DFT-r2SCAN predicts that Pt6 V1 Zn1 (space group P4/mmm, #123) has a total magnetic moment of 0.00 μB/formula unit.
DFT-r2SCAN predicts that Ir1 La4 Ni3 (space group Imm2, #44) has a magnetic moment of 0.00 μB per formula unit.
DFT-r2SCAN predicts that Ag8 F28 Mo1 Sc3 Zn4 (space group Pm, #6) (remark: the magnetic order is undecided) has a total spin moment per formula unit of 3.00 μB.
mBEEF gives Ni9Ga2Ge (space group P-3m1) (remark: another spin order may be lower) a net magnetic moment of 2.54 μB/formula unit.
DFT-r2SCAN predicts that Fe1 Ir2 Mn1 (space group P4/mmm, #123) has a magnetic moment of 0.63 μB/formula unit.
r2SCAN+rVV10 predicts that Ba4 O19 Ta6 (space group I23, #197) has a net moment per formula unit of 0.00 μB.
DFT-r2SCAN predicts that Ti2OsO6 (space group Pmma) has a total spin moment of 0.02 μB/formula unit.
r2SCAN+rVV10 predicts that SiN (space group P63/mmc) has a magnetic moment of 0.00 μB/formula unit.
DFT-r2SCAN predicts that In1 O5 Si1 Tb1 (space group Pbca, #61) (remark: 4f moments left out) has a net magnetic moment per formula unit of 0.00 μB.
DFT-PBE predicts that TiSb2 (space group I4/mcm) has a net moment per formula unit of 0.00 μB.
DFT-r2SCAN gives Ir16GaSi15 (space group Cm) a magnetic moment of 0.00 μB/formula unit.
DFT-PBEsol gives F6 K1 Rb1 Rh1 (space group F$\bar{4}$3m, #216) (remark: another spin order may be lower) a total magnetic moment of 1.00 μB/formula unit.
DFT-PBE predicts that Al1 K1 S1 Se1 (space group Pna2$_1$, #33) has a total magnetic moment of 0.00 μB/formula unit.
LAK gives Fe1 Mn1 Pt2 (space group Pmmm, #47) a magnetic moment per formula unit of 0.00 μB.
DFT-r2SCAN predicts that YCo4Si (space group Cmmm) has a net moment per formula unit of 0.00 μB.
DFT-r2SCAN gives Fe2 Mn6 Sn4 Zr1 (space group P6/mmm, #191) a magnetic moment of 26.71 μB per formula unit.